| Crystal | Symmetry | Case | Theory | Remark | Result |
|---|---|---|---|---|---|
| Ga2ZnCuLa | I-4m2 | - | r²SCAN | - | density of states within about 0.2 eV of the Fermi level 0.378 states/eV per atom |
| C16H16Cl2GaNO3 | P-1 | - | r²SCAN+rVV10 | - | energy above hull 261 meV/atom; cohesive energy 4.83 eV/atom; density 1.73 g/cm³ |
| Sr6ScGaB6O18 | R-3 | electrons | r²SCAN with spin–orbit coupling | The electrons are so heavy that they may hop rather than move in bands, which the calculation assumes | Seebeck coefficient at 300 K (doping 1e+18 per cm³) -792 μV/K; Seebeck coefficient at 300 K (doping 1e+19 per cm³) -594 μV/K; Seebeck coefficient at 300 K (doping 1e+20 per cm³) -395 μV/K; Seebeck coefficient at 300 K (doping 1e+21 per cm³) -190 μV/K |
| RhMgSrBa | R3m | - | r²SCAN+rVV10 | - | elastic constant (C11) 39.0 GPa; elastic constant (C12) 30.5 GPa; elastic constant (C13) 9.3 GPa; elastic constant (C33) 21.6 GPa; elastic constant (C44) 4.1 GPa; elastic constant (C14) 1.4 GPa |
| Ca13Y6F43 | R3 | - | r²SCAN | - | magnetisation 0.015 T |
| ZnBa2H6 | P-3m1 | - | PBEsol+D3(BJ) | - | volume 12.2 Å³ per atom |
| ZnCa4Se5 | I-4m2 | - | r²SCAN | - | lowest optical phonon at the zone centre (negative if imaginary) 25.07 cm⁻¹; mean electronic relative permittivity 4.143; long-wavelength refractive index (mean over directions) 2.035; birefringence (extraordinary less ordinary index) -0.040 |
| TiRhPtIn | I-4m2 | (001) surface, ending in RhPt over TiIn | r²SCAN | - | work function 4.61 eV |
| Hg3Ga2S6 | R3 | - | r²SCAN+rVV10, at 300 K with vibrations | - | volume at 300 K with vibrations by r2SCAN 24.16 Å³ per atom |
| MnCr2GeS6 | R3 | - | r²SCAN | - | bulk over shear modulus 1.78; longitudinal sound speed 6.36 km/s; transverse sound speed 3.60 km/s; mean sound speed 4.01 km/s; Debye temperature 458 K; minimum lattice thermal conductivity 1.1 W/(m K) |
| RhSr2O4 | I4/mmm | (1 0 3) face, outermost layer a half layer of O, subsurface Sr | r²SCAN | - | surface energy 1.43 J/m² |
| C15H9Cl2NO3 | P-1 | - | r²SCAN+rVV10 | - | electron density of states mass 2.6 m_e; effective density of conduction states at 300 K 1e+20 per cm³; distance to the next conduction band 0.12 eV; hole mass 5.9 m_e; hole density of states mass 5.2 m_e; effective density of valence states at 300 K 3e+20 per cm³ |